First-principles data

CaMg$_{2}$Cu$_{4}$ (space group I4/mmm); r²SCAN; unit cell volume 235.5 Å³; number of formula units Z 2
La$_{6}$CuTe$_{2}$ (space group P$\bar{6}$2m); r2SCAN+rVV10; unit cell volume 277.9 Å³; number of atoms in the cell 9
Y2PdCu3 (space group Fmmm); r²SCAN; volume of the conventional unit cell (Z = 8) 897.1 Å³
Sc$_{4}$AgNi$_{2}$Hg (space group R$\bar{3}$m); r2SCAN+rVV10; cell volume (hexagonal axes, Z = 3) 431.6 Å³
YHfP$_{2}$ (space group C2/m); PET-MAD-S 1.6 (machine-learned potential); volume of the conventional unit cell 160.5 Å³; number of formula units Z 2
monoclinic GeP; RPBE (remark: it relaxed far from the starting structure); cell volume V (24 atoms) 740.4 Å³
KNaPdAs$_{2}$ (space group Cmcm); r²SCAN; unit cell volume (20 atoms) 490.9 Å³; volume per atom 24.54 Å³
ordered BaTe$_{0.5}$Se$_{0.25}$S$_{0.25}$ (space group P2/m); r2SCAN+rVV10; volume of the conventional unit cell (8 atoms) 308.2 Å³
GaN; PET-OMat-S (machine-learned potential); unit cell volume 47.02 Å³; number of formula units Z 2
BeGeN2 (space group I-42d); GGA-PBE; volume of the conventional unit cell 150.6 Å³; number of atoms in the cell 16
AcP (space group Fm$\bar{3}$m); r²SCAN; conventional cell volume (Z = 4) 251.7 Å³
C$_{14}$H$_{14}$N$_{4}$O$_{4}$ (space group P$\bar{1}$); HSE06+D3; volume of the unit cell (36 atoms) 340.1 Å³